Compound & Space group & Functional & Result \\
\hline
Ga$_5$AlSn & P4/mmm & DFT-r2SCAN & electrons per atom (filled shells, Sn 5s) 1.4; band centre from the Fermi level (filled shells, Sn 5s) -6.69 eV; electrons per atom (filled shells, Sn 5p) 2.3; band centre from the Fermi level (filled shells, Sn 5p) -3.37 eV \\
Zn3Ga4Al & R-3m & DFT-r2SCAN & electrons per atom (filled shells, Al 3p) 1.9; band centre from the Fermi level (filled shells, Al 3p) -4.60 eV \\
BaLa$_5$Zn$_4$ & P4/mmm & DFT-r2SCAN & electrons per atom (filled shells, Zn 3d) 9.9; band centre from the Fermi level (filled shells, Zn 3d) -7.15 eV \\
Ba$_2$Ag$_4$Ga$_3$Ge & P$\bar{4}$m2 & DFT-r2SCAN & electrons per atom (filled shells, Ba 5p) 6.0; band centre from the Fermi level (filled shells, Ba 5p) -13.60 eV; electrons per atom (filled shells, Ag 4d) 9.8; band centre from the Fermi level (filled shells, Ag 4d) -5.13 eV; electrons per atom (filled shells, Ga 4s) 1.6; band centre from the Fermi level (filled shells, Ga 4s) -6.06 eV \\
VRhPdCu & P4mm & DFT-r2SCAN & electrons per atom (filled shells, Cu 3d) 9.7; band centre from the Fermi level (filled shells, Cu 3d) -2.62 eV \\
Sc$_5$ZrN$_6$ & C2/m & DFT-r2SCAN & electrons per atom (filled shells, Sc 3d) 1.5; band centre from the Fermi level (filled shells, Sc 3d) -3.90 eV; electrons per atom (filled shells, Zr 4d) 2.2; band centre from the Fermi level (filled shells, Zr 4d) -4.43 eV; electrons per atom (filled shells, N 2p) 4.2; band centre from the Fermi level (filled shells, N 2p) -4.03 eV \\
Cs2Hg3Ti2S8 & P-1 & r2SCAN+rVV10 & electrons per atom (filled shells, S 3p) 4.8; band centre from the valence band top (filled shells, S 3p) -1.83 eV \\
Pt9CuSb2 & P4/mmm & DFT-r2SCAN & electrons per atom (filled shells, Sb 5p) 3.0; band centre from the Fermi level (filled shells, Sb 5p) -5.92 eV \\
SrAu$_5$Zn$_2$ & Immm & DFT-r2SCAN & electrons per atom (filled shells, Au 5d) 9.8; band centre from the Fermi level (filled shells, Au 5d) -4.47 eV; electrons per atom (filled shells, Zn 3d) 10; band centre from the Fermi level (filled shells, Zn 3d) -7.58 eV \\
Hf6AuSn2 & P-62m & DFT-r2SCAN & electrons per atom (filled shells, Hf 5d) 3.1; band centre from the Fermi level (filled shells, Hf 5d) -1.73 eV; electrons per atom (filled shells, Au 5d) 9.3; band centre from the Fermi level (filled shells, Au 5d) -6.09 eV; electrons per atom (filled shells, Sn 5s) 1.3; band centre from the Fermi level (filled shells, Sn 5s) -8.11 eV \\
TiVZn & P21/m & DFT-r2SCAN & electrons per atom (filled shells, Ti 3d) 3.1; band centre from the Fermi level (filled shells, Ti 3d) -1.53 eV; electrons per atom (filled shells, V 3d) 4.0; band centre from the Fermi level (filled shells, V 3d) -1.50 eV; electrons per atom (filled shells, Zn 3d) 9.9; band centre from the Fermi level (filled shells, Zn 3d) -7.31 eV \\
Au13Al5 & C2/m & DFT-r2SCAN & electrons per atom (filled shells, Au 5d) 9.7; band centre from the Fermi level (filled shells, Au 5d) -5.19 eV; electrons per atom (filled shells, Al 3p) 2.5; band centre from the Fermi level (filled shells, Al 3p) -4.65 eV \\
Co$_2$VSi & P4/mmm & DFT-r2SCAN & electrons per atom (filled shells, Co 3d) 8.0; band centre from the Fermi level (filled shells, Co 3d) -2.53 eV; electrons per atom (filled shells, V 3d) 3.9; band centre from the Fermi level (filled shells, V 3d) -2.08 eV; electrons per atom (filled shells, Si 3p) 3.0; band centre from the Fermi level (filled shells, Si 3p) -5.98 eV \\
NiPdSn$_4$ & P4/mmm & DFT-r2SCAN & electrons per atom (filled shells, Sn 5p) 2.6; band centre from the Fermi level (filled shells, Sn 5p) -3.78 eV \\
Nd$_5$CuBi$_3$ & P6$_3$/mcm & r2SCAN+rVV10 & electrons per atom (filled shells, Nd 5d) 2.3; band centre from the Fermi level (filled shells, Nd 5d) -1.78 eV; electrons per atom (filled shells, Cu 3d) 9.7; band centre from the Fermi level (filled shells, Cu 3d) -3.16 eV; electrons per atom (filled shells, Bi 6s) 1.6; band centre from the Fermi level (filled shells, Bi 6s) -11.02 eV \\
BaCaBiSbO6 & P222 & DFT-r2SCAN & electrons per atom (filled shells, Ba 5p) 5.9; band centre from the valence band top (filled shells, Ba 5p) -11.45 eV; electrons per atom (filled shells, Bi 6s) 1.7; band centre from the valence band top (filled shells, Bi 6s) -8.17 eV; electrons per atom (filled shells, Bi 6p) 1.3; band centre from the valence band top (filled shells, Bi 6p) -4.40 eV \\